LiAgV$_2$O$_4$F$_4$ (space group No. 13) was studied in r2SCAN + SOC (remark: The holes are so heavy that they may hop rather than move in bands, which the calculation assumes), where its undoped Seebeck coefficient (best conducting, 900 K) equals -239 μV/K, its undoped Seebeck coefficient (second, 900 K) equals -291 μV/K and its undoped Seebeck coefficient (third, 900 K) equals -193 μV/K.

Within r2SCAN + SOC, In4AsP3 (space group Amm2) (remark: The undoped crystal's own electrons and holes change the coefficient by 10 μV/K or more up to 10¹⁸ per cm³ at 900 K, and the second set's often at heavier doping and lower temperature too. Those values hang on the gap, and on giving electrons and holes the same relaxation time. r2SCAN usually makes a gap too narrow. HSE06 gives these bands a gap of 1.06 eV) is found to have a undoped Seebeck coefficient (600 K) of -465 μV/K and a undoped Seebeck coefficient (900 K) of -290 μV/K.

Within HSE06 + SOC, Hf$_2$TiNi$_2$Pd$_2$As$_4$ (space group No. 6) is found to have a undoped Seebeck coefficient (best conducting, 300 K) of 3 μV/K, a undoped Seebeck coefficient (best conducting, 600 K) of 16 μV/K, a undoped Seebeck coefficient (best conducting, 900 K) of 24 μV/K, a undoped Seebeck coefficient (second, 300 K) of -4 μV/K, a undoped Seebeck coefficient (second, 600 K) of -25 μV/K and a undoped Seebeck coefficient (second, 900 K) of -44 μV/K.

Within r2SCAN + SOC, Mo2Te3Se (space group P3m1) (remark: The undoped crystal's own electrons and holes change the coefficient by 10 μV/K or more up to 10¹⁸ per cm³ at 600 K and up to 10¹⁹ at 900 K, and the second set's often at heavier doping and lower temperature too. Those values, of which some even have their sign reversed, hang on the gap, and on giving electrons and holes the same relaxation time. r2SCAN usually makes a gap too narrow. HSE06 gives these bands a gap of 0.95 eV) is found to have a undoped Seebeck coefficient (a, 300 K) of -376 μV/K, a undoped Seebeck coefficient (a, 600 K) of -158 μV/K, a undoped Seebeck coefficient (a, 900 K) of -84 μV/K, a undoped Seebeck coefficient (c, 600 K) of -789 μV/K and a undoped Seebeck coefficient (c, 900 K) of -596 μV/K.

omeiite (OsAs$_2$) (space group No. 58) was studied in r2SCAN + SOC (remark: The undoped crystal's own electrons and holes change the coefficient by 10 μV/K or more up to 10¹⁸ per cm³ at 600 K and up to 10¹⁹ at 900 K, and the second set's often at heavier doping and lower temperature too. Those values, of which some even have their sign reversed, hang on the gap, and on giving electrons and holes the same relaxation time. r2SCAN usually makes a gap too narrow. HSE06 gives these bands a gap of 1.20 eV), where its undoped Seebeck coefficient (a, 600 K) equals -132 μV/K, its undoped Seebeck coefficient (a, 900 K) equals -122 μV/K, its undoped Seebeck coefficient (b, 600 K) equals -155 μV/K, its undoped Seebeck coefficient (b, 900 K) equals -165 μV/K, its undoped Seebeck coefficient (c, 600 K) equals -314 μV/K and its undoped Seebeck coefficient (c, 900 K) equals -294 μV/K.

Within HSE06 + SOC, CuAu$_2$InO$_6$ (space group No. 15) is found to have a undoped Seebeck coefficient (best conducting, 900 K) of -544 μV/K, a undoped Seebeck coefficient (second, 900 K) of -734 μV/K and a undoped Seebeck coefficient (third, 900 K) of 609 μV/K.

Within r2SCAN + SOC, SrLaCuTe$_2$S (space group No. 63) (remark: The undoped crystal's own electrons and holes change the coefficient by 10 μV/K or more up to 10¹⁸ per cm³ at 900 K, and the second set's often at heavier doping and lower temperature too. Those values hang on the gap, and on giving electrons and holes the same relaxation time. r2SCAN usually makes a gap too narrow. HSE06 gives these bands a gap of 1.07 eV) is found to have a undoped Seebeck coefficient (600 K) of -129 μV/K and a undoped Seebeck coefficient (900 K) of -131 μV/K.

TmIr$_3$B$_2$ (space group No. 191) was studied in r2SCAN + SOC (remark: The undoped crystal's own electrons and holes change the coefficient by 10 μV/K or more up to 10²¹ per cm³ at 300 K, up to 10²¹ at 600 K and up to 10²¹ at 900 K, and the second set's often at heavier doping and lower temperature too. Those values, of which some even have their sign reversed, hang on the overlap, and on giving electrons and holes the same relaxation time. r2SCAN can close a real gap. In the DFT code and without spin-orbit coupling, HSE06 gives these bands no gap), where its undoped Seebeck coefficient (300 K) equals -11 μV/K, its undoped Seebeck coefficient (600 K) equals -21 μV/K and its undoped Seebeck coefficient (900 K) equals -29 μV/K.

3R-zirconium dichloride was studied in HSE06 + SOC, where its undoped Seebeck coefficient (a, 900 K) equals 300 μV/K and its undoped Seebeck coefficient (c, 900 K) equals -943 μV/K.

Within r2SCAN + SOC, As2Se3 (space group P-1) is found to have a undoped Seebeck coefficient (900 K) of -157 μV/K.

perovskite mercury titanate (space group No. 167) was studied in r2SCAN + SOC, where its undoped Seebeck coefficient (900 K) equals -645 μV/K.

DyCu4In (space group F-43m) was studied in r2SCAN + SOC (remark: The undoped crystal's own electrons and holes change the coefficient by 10 μV/K or more up to 10²¹ per cm³ at 300 K, up to 10²¹ at 600 K and up to 10²¹ at 900 K, and the second set's often at heavier doping and lower temperature too. Those values hang on the overlap, and on giving electrons and holes the same relaxation time. r2SCAN can close a real gap. In the DFT code and without spin-orbit coupling, HSE06 gives these bands no gap), where its undoped Seebeck coefficient (300 K) equals 15 μV/K, its undoped Seebeck coefficient (600 K) equals 13 μV/K and its undoped Seebeck coefficient (900 K) equals 10 μV/K.